DFT results

| Compound | Space group | Method | Remark | Result |
|---|---|---|---|---|
| Sc6Ni3Bi4 | P-4m2 | r²SCAN+rVV10 | the magnetic order is undecided | total magnetic moment 1.34 μB per formula unit |
| CsNa5S3 | P-3m1 | r2SCAN | - | net magnetic moment 0.00 μB per formula unit |